HSE06+SOC gives MgSrSi [Pnma] a thermoelectric power of the undoped crystal parallel to the c axis at 300 K of 206 uV/K, a thermoelectric power of the undoped crystal parallel to the c axis at 600 K of 133 uV/K and a thermoelectric power of the undoped crystal parallel to the c axis at 900 K of 103 uV/K.
HSE gives Si on Y's site in amorphous Y2O3 (mean over sites) (remark: this method missed its lab check; a learned potential made the glass) a vertical level position in the gap measured from EV, charge change -1 to 0 of 1.68 eV and a -1 → 0 charge transition level below the conduction band bottom, atoms fixed in the relaxed structure of charge state -1 of 3.55 eV.
r²SCAN predicts that SnCu2Sr [R-3m] has an electron occupation of the 3d subshell per copper atom of 9.8, a band center ε_3d − EF of occupied Cu states of -3.45 eV, an electron occupation of the 5s subshell per tin atom of 1.5, a band center ε_5s − EF of occupied Sn states of -8.25 eV, an electron occupation of the 5p subshell per tin atom of 3.9 and a band center ε_5p − EF of occupied Sn states of -3.00 eV.
r²SCAN predicts that Fe8Si [I4/mmm] has a magnetic moment of 2.29 μ_B/atom.
r²SCAN gives FeMnNbTi [P4mm] a shortest Nb–Mn distance of 2.60 Å, a shortest Ti–Fe distance of 2.60 Å and a shortest Ti–Mn distance of 2.60 Å.
r²SCAN gives Ag2PtRhBa6 [P21/c] a maximum ρλ over the transport axes of 54.5 ×10⁻¹⁶ Ω m².
r²SCAN+SOC gives C5H5N2NaO4 [P-1] a Seebeck coefficient S (undoped, DOS scattering, 900 K) of 433 uV/K.
r²SCAN+rVV10 gives 2H-VTe2 a magnitude of the V spin magnetic moment with spin-orbit coupling of 1.37 μB.
r²SCAN gives EuNa2P4O12 [P4/nbm] an EFG Vzz (Na) of 1.72 ×10²¹ V/m², an EFG asymmetry parameter η at the Na site of 0.80, a magnitude of CQ(Na) of 4.33 MHz, a highest pure quadrupole resonance frequency of sodium of 2.38 MHz, an EFG Vzz (Eu) of 4.21 ×10²¹ V/m² and an EFG asymmetry parameter η at the Eu site of 0.00.
rev-vdW-DF2 gives InGa3Se2S2 [Cm] an electron effective mass m* of 0.12 m_e.
r²SCAN+rVV10 predicts that the interface between Pt(111) and ZnAl2O4(001) (remark: this method failed a lab check: a work of adhesion's change between two substrates) has a work of separation of 1.14 J/m², a Wad (capped at 2γ_metal) of 1.14 J/m² and a wetting angle θ of 117 deg.
DD-RSH-CAM predicts that Zr at the Lu position in Lu4Ba3O9 [R3] (3a (0, 0, 0.3)) (remark: further charges may be stable) has a (0/1+) donor level above the valence band of 5.50 eV and a (0/1+) donor level below the conduction band of 0.92 eV.
r²SCAN gives ZnTeO4 [Pbcn] an avg. Bader charge (Zn) of 1.44 e, an avg. Bader charge (Te) of 3.43 e and an avg. Bader charge (O) of -1.22 e.
r²SCAN gives Y4Se3S [Cmmm] an EFG Vzz (S) of 0.15 ×10²¹ V/m², an EFG asymmetry parameter η at the S site of 0.98, a magnitude of CQ(S) of 0.247 MHz and a highest pure quadrupole resonance frequency of sulfur of 0.142 MHz.
r²SCAN predicts that BaHfSb2O8 [C2/m] (remark: without LO-TO splitting) has a maximum zone-center phonon frequency (no LO-TO splitting) of 861 1/cm.
r²SCAN+SOC gives Nb3B2 [P4/mbm] (remark: The undoped crystal's own electrons and holes change the coefficient by 10 μV/K or more up to 10²¹ per cm³ at 300 K, up to 10²¹ at 600 K and up to 10²¹ at 900 K, and the second set's often at heavier doping and lower temperature too. Those values hang on the overlap, and on giving electrons and holes the same relaxation time. r2SCAN can close a real gap) a Seebeck coefficient S (undoped, DOS scattering, 300 K) of -3 uV/K, a Seebeck coefficient S (undoped, DOS scattering, 600 K) of -2 uV/K and a Seebeck coefficient S (undoped, DOS scattering, 900 K) of 0 uV/K.
rev-vdW-DF2 predicts that NbTa2SbO10 [Pm] (+4.5% equibiaxial strain in (010)) (remark: doubtful) has an electron effective mass m* of 1.32 m_e.
GGA-PBEsol predicts that RhBa2 [P-3m1] has a directionally averaged resistivity–mean free path product of 23.89 10⁻¹⁶ Ω m², an in-plane ρλ product of 23.74 10⁻¹⁶ Ω m², a ρλ product along [001] of 24.19 10⁻¹⁶ Ω m², a ν_VRH of 0.318, a longitudinal wave velocity of the polycrystalline aggregate of 1.893 km s⁻¹ and a S-wave velocity of the polycrystalline material of 0.978 km s⁻¹.
r²SCAN predicts that Y8N7 [Fm-3m] has a magnetic moment of 0.00 μ_B/atom.
GGA-PBEsol gives NiRh4 [I4/m] (under 5 GPa pressure) (remark: without LO-TO splitting) a maximum zone-center phonon frequency (no LO-TO splitting) of 249 1/cm.
r²SCAN with HSE06 band edges gives the AlGaN2(0001)–PtIn2 interface (remark: this method failed its lab check) a ΦBn of 1.76 eV and a ΦBp of 2.42 eV.
r²SCAN gives Ni2HfLa [P4/mmm] a small-sphere absorption in water over the 400–700 nm range of 17 μm²/μm³ and a small-sphere absorption in water over the 700–1350 nm range of 6.3 μm²/μm³.
r²SCAN predicts that GaRuMnTi [F-43m] has a largest local spin moment inside an integration sphere of 3.35 μB.
r²SCAN gives MgCu4ZnGa2 [P4/mmm] a mean Bader atomic volume of magnesium of 5.3 Å³, a mean Bader atomic volume of copper of 14.5 Å³, a mean Bader atomic volume of zinc of 12.0 Å³ and a mean Bader atomic volume of gallium of 15.4 Å³.